r²SCAN predicts that monoclinic Mg8CuGa2 in C2/m, monoclinic has a width of the energy range where the principal components of Re ε differ in sign of 0.00 eV and an interband ε2 averaged over 800–2500 nm of 52.

r²SCAN gives the A15 Ta3Sn (100) surface (outermost layer half a layer of Ta, subsurface Ta2Sn) a surface energy σ of 2.26 J/m^2.

ωB97X predicts that tetragonal K2MgI4 in I4/mmm, tetragonal has a theoretical energy gap of 7.94 eV.

r2SCAN with HSE06 band edges gives Mn incorporated on the Hf sublattice in tetragonal Ba2HfO4 in I4/mmm, tetragonal (remark: further charges may be stable) a number of singly occupied orbitals in the 0 charge state of 3, a number of singly occupied orbitals in the -1 charge state of 4 and a number of singly occupied orbitals in the -2 charge state of 5.

r²SCAN gives hexagonal MnV3S8 in P6_3mc, hexagonal an abs(CQ) for V of 3.85 MHz and a highest V NQR frequency of 0.819 MHz.

r²SCAN predicts that cubic YbNi2 in Fd-3m, cubic has a nearest-neighbour spacing d(Ni–Ni) of 2.49 Å and a shortest Yb–Ni bond length of 2.92 Å.

r²SCAN predicts that monoclinic Ir2Cu3Zn4 in C2/m, monoclinic has a R(450 nm) of 54 %, a R(550 nm) of 60 %, a R(633 nm) of 65 % and a R(650 nm) of 65 %.

r2SCAN+rVV10 predicts that monoclinic Cs2H2Po in C2/c, monoclinic has an abs(CQ) for H of 0.214 MHz, a highest H NQR frequency of 0.161 MHz, a Po-site Vzz of -1.59 ×10²¹ V/m² and a Po-site field-gradient asymmetry parameter of 0.22.

r2SCAN+rVV10 gives Fm-3m Ni(111) on P63/mmc Li3As(0001) a shortest interfacial contact distance of 2.34 Å and an interface dipole barrier of 3.04 eV.

r2SCAN+U predicts that trigonal PbMnIrO6 in P-31c, trigonal has a Pb-site Vzz of -11.7 ×10²¹ V/m², a Pb-site field-gradient asymmetry parameter of 0.00, a Mn-site Vzz of 0.97 ×10²¹ V/m², a Mn-site field-gradient asymmetry parameter of 0.00, an abs(CQ) for Mn of 7.75 MHz and a highest Mn NQR frequency of 2.32 MHz.

r²SCAN predicts that Mg4P2O in I4/mmm has an average QTAIM charge of Mg of 1.68 e, an average QTAIM charge of P of -2.45 e and an average QTAIM charge of O of -1.82 e.

r2SCAN+U predicts that NiMoO(PO4)2 in Pnma has a magnetic moment of 0.15 μ_B/atom.

r²SCAN predicts that monoclinic FrRb5Zn2O5 in Cm, monoclinic has a theoretical smallest direct gap of 2.01 eV, a theoretical band-gap energy (incl. SOC) of 1.93 eV and a theoretical minimum direct band gap with spin-orbit coupling of 2.01 eV.

GGA-PBEsol gives B2 FeRh a current-weighted carrier mean free path ℓ (300 K) of 67 nm and a current polarization (j_maj − j_min)/(j_maj + j_min) of 93 %.

r2SCAN+U predicts that CuZn2Ta2O8 in C2/c has an energy above hull (E_hull) of 33 meV per atom, a density of 7.80 g/cm3 and an energy of formation including the spin-orbit interaction of -2.356 eV/atom.

r²SCAN predicts that monoclinic Li3IrF7 in Cm, monoclinic has a magnetisation μ0M of 0.086 T.